DFT results

Compound; Space group; Case; Method; Remark; Result
zincblende AlAs; #216; Mg(Al); r2SCAN with HSE06 band edges; further charges may be stable; "unpaired electrons (charge 0) 1; unpaired electrons (charge -1) 0.00"
Y2ZnGa2; #127; -; r²SCAN; -; "plasma frequency 3.65 eV; rms Fermi velocity 5.29 ×10⁵ m/s; resistivity times mean free path 20.5 ×10⁻¹⁶ Ω m²; lowest plasma frequency 3.42 eV; highest plasma frequency 3.75 eV; resistivity times mean free path along best axis 20.4 ×10⁻¹⁶ Ω m²"
Mg3Te2Se; #9; Li(Mg), site 4a at 0 0.07 0, in the growth that favours it most; r2SCAN+rVV10 with HSE06 band edges; further charges may be stable; "formation energy with Fermi level at valence band top (charge 0) 1.02 eV; formation energy with Fermi level at valence band top (charge -1) 1.90 eV"
Ti6Mn5Au; Immm; -; r²SCAN; -; "resistivity times mean free path along worst axis 11.6 ×10⁻¹⁶ Ω m²; spin polarisation of current 57 %"
Nb3VO8; Pmmm; -; SevenNet-l3i5 (machine-learned potential); -; lowest optical phonon at the zone centre (negative if imaginary) -89.79 cm⁻¹
VO2; Fm-3m; on the lattice of CrO2; r²SCAN; doubtful; lowest optical phonon at the zone centre (negative if imaginary) -60.55 cm⁻¹
In3AlO6; R-3; -; PBEsol, with the gap widened to HSE06's; -; "electronic permittivity with the gap widened to HSE06's 3.9; static permittivity with the gap widened to HSE06's 10.9"
UB2O6; #15; free-standing 2D crystal, 1 layer; PBEsol+U+D4; -; cleavage energy 0.3 J/m2
NiRe2O8·4H2O; #2; -; r2SCAN+U+rVV10; -; "sizes of spin moments (with spin-orbit coupling, Ni) 1.72 μB; net spin moment (with spin-orbit coupling) 2.00 μB per formula unit"
La5Ni2Ge; #140; -; r²SCAN; -; "absorption of a small sphere in water (400 to 700 nm) 16 μm²/μm³; absorption of a small sphere in water (700 to 1350 nm) 5.1 μm²/μm³"
RbKCl2F2; #107; -; r²SCAN; -; mean electron mass 2.30 m_e
BiMoO4; #30; -; r2SCAN+U and HSE06; -; static permittivity 62
C13H8Br2INO; #2; -; r2SCAN+rVV10 shifted to the HSE06 gap; -; "theoretical onset above band gap 0.02 eV; onset of direct absorption at 10 per μm 2.82 eV; direct absorption at 589 nm 0.00 per μm; efficiency of an ideal solar cell 0.5 μm thick by direct absorption 6.8 %"
CaLaAgGe; F-43m; -; r²SCAN; -; "wavelength (dip in reflectance) 650 nm; reflectance (dip in reflectance) 44 %"
PbSn2S3; Immm; -; GGA-PBEsol; -; volume 24 Å³/atom
AuCd2Ga; #160; -; r²SCAN; -; volume 22 Å³/atom